Calculated properties

FePdCu2 (P4mm) by HSE => lowest optical phonon at the zone centre (negative if imaginary) -48.73 cm⁻¹